DFT results

We ran hybrid DFT (HSE06) on the Si₃Ge(112) [P4̄m2] [diamond structure (110)]/CuCl(110) [F4̄3m] interface (remark: this method missed its lab check) and found that its E_c(film) - E_c(substrate) is -0.97 eV. When the ZnSe(110) [F4̄3m]/CuAlSe₂(110) [I4̄2d] interface is calculated with r2SCAN+rVV10 with HSE06 band edges (remark: this method missed its lab check), the E_c(film) - E_c(substrate) is -0.45 eV. When the ZrMo₂O₈(201̄) [C2/c]/C(111) [Fd3̄m] interface is calculated with r2SCAN+rVV10 with HSE06 band edges, the E_c(film) - E_c(substrate) is -3.17 eV. We ran r2SCAN+rVV10 with HSE06 band edges on the Sr₂ZnN₂(001) [I4/mmm]/Sr₃BiN(100) [Pm3̄m] interface and found that its E_c(film) - E_c(substrate) is 0.577 eV. We ran hybrid DFT (HSE06) on the MgGeP₂(101) [I4̄2d]/AgGaSe₂(101) [I4̄2d] interface, lattice match 3 (remark: this method missed its lab check) and found that its E_c(film) - E_c(substrate) is 0.58 eV. We ran r2SCAN+rVV10 with dielectric-dependent hybrid r2SCAN band edges on the GaN(100) [F4̄3m]/BP(100) [F4̄3m] interface, lattice match 2 (remark: this method missed its lab check) and found that its E_c(film) - E_c(substrate) is -0.75 eV. When the ZnSe(100) [F4̄3m]/GaP(100) [F4̄3m] interface, lattice match 2 is calculated with hybrid DFT (HSE06) (remark: this method missed its lab check), the E_c(film) - E_c(substrate) is 0.01 eV. When the Bi₂Te₂Se(0001) [R3̄m]/Sb₂S₃(100) [Pnma] interface is calculated with r2SCAN+rVV10 with HSE06 band edges, the E_c(film) - E_c(substrate) is -1.25 eV. We ran r2SCAN+rVV10 with HSE06 band edges on the Sb₂TeSe₂(0001) [R3m]/ZnTe(110) [F4̄3m] interface and found that its E_c(film) - E_c(substrate) is -1.10 eV. We ran r2SCAN+rVV10 with HSE06 band edges on the ZnAs₂(100) [P2₁/c]/Sr₃BiN(110) [Pm3̄m] interface and found that its E_c(film) - E_c(substrate) is -0.32 eV.